At the DFT-PBEsol level, B4Ce (P4/mbm, #127) shows a volume of the conventional unit cell of 205.4 Å³ and a number of atoms in the cell of 20. According to BEEF-vdW, Rb2CdZnBi2 (P-6m2) has a volume of the conventional unit cell of 249.5 Å³ and a number of atoms in the cell of 6. According to DFT-r2SCAN, NaNiO2 (P2/c, #13) has a volume of the conventional unit cell (16 atoms) of 156.2 Å³. At the DFT-PBEsol level, In3N4Sc (P3m1, #156) shows a volume of the conventional unit cell of 120.9 Å³ and a number of atoms in the cell of 8. According to DFT-r2SCAN, SeTe7Zn8 (Pmm2, #25) has a volume of the conventional unit cell of 445.0 Å³ and a number of atoms in the cell of 16. According to r2SCAN+rVV10, Ca3NaSe5Zr (P-1, #2) has a volume of the conventional unit cell of 489.8 Å³ and a number of atoms in the cell of 20. At the DFT-r2SCAN level, CsO6Te2 (R-3m, #166) shows a volume of the conventional unit cell (hexagonal axes) of 852.1 Å³ and a number of atoms in the cell of 54. At the r2SCAN+rVV10 level, C8H12CuN6O8 (P21/c) shows a volume of the conventional unit cell of 644.0 Å³ and a number of formula units Z of 2. According to PBE+U, CuF4Fe (Pbcn, #60) has a volume of the conventional unit cell (Z = 4) of 294.5 Å³. According to DFT-PBEsol, CoNiP4W2 (P-3m1, #164) has a volume of the conventional unit cell (Z = 1) of 104.1 Å³. According to DFT-PBEsol, Co6NiRu (Pmm2, #25) has a volume of the conventional unit cell of 85.96 Å³ and a number of formula units Z of 1. According to GFN1-xTB (tight binding), HfN4Si2 (P2_1/m, #11) has a volume of the conventional unit cell (Z = 2) of 179.6 Å³ and a volume per atom of 12.83 Å³. At the DFT-r2SCAN level, ZrCrAs2 (P63mc) shows a volume of the conventional unit cell (Z = 2) of 148.7 Å³. At the DFT-PBE level, CrHO2Sr (P3_121, #152) shows a volume of the conventional unit cell of 171.6 Å³ and a number of formula units Z of 3. At the r2SCAN+U level, Ba2MnTaO6 (Pnma) shows a volume of the conventional unit cell (Z = 4) of 538.0 Å³ and a volume per atom of 13.45 Å³. According to r2SCAN+rVV10, Sc3As2Te (P-3m1) has a volume of the conventional unit cell of 131.2 Å³, a number of formula units Z of 1 and a volume per atom of 21.86 Å³. According to DFT-r2SCAN, Ac4Cu2Ag2O4SeS3 (Fmm2) has a volume of the conventional unit cell of 1267 Å³ and a number of atoms in the cell of 64. At the MACE-MPA-0 (machine-learned potential) level, NiSnC (F-43m) shows a volume of the conventional unit cell of 170.5 Å³ and a number of atoms in the cell of 12. According to DFT-r2SCAN, AgNaSe (P4/nmm, #129) has a volume of the conventional unit cell (6 atoms) of 130.1 Å³. According to SCAN, CuIn (P6_3/mmc, #194) has a volume of the conventional unit cell of 73.25 Å³ and a number of formula units Z of 2. At the r2SCAN+rVV10 level, N2S2Y2Zr (P2/m, #10) shows a volume of the conventional unit cell (Z = 2) of 253.8 Å³ and a volume per atom of 18.13 Å³. At the DFT (LDA) level, Al2BLaOs2 (P4/mmm, #123) shows a volume of the conventional unit cell of 97.27 Å³ and a number of atoms in the cell of 6. According to DFT-PBE, Ca2CdSe4Zn (P4/mmm, #123) has a volume of the conventional unit cell of 195.1 Å³ and a number of formula units Z of 1. At the DFT-HSE06 level, AuGaTe2 (I-42d, #122) shows a volume of the conventional unit cell (16 atoms) of 479.1 Å³.